Compound & Space group & Case & Method & Remark & N(E) within ~0.2 eV of E$_{F}$ [states/eV per atom] \\
\hline
Nb$_{3}$MoRu$_{2}$ & P4/mmm & +1.5% uniaxial deformation along [001] & DFT-HSE06 & doubtful: the k-mesh, or the interpolation on it, may be too coarse & 0.402 \\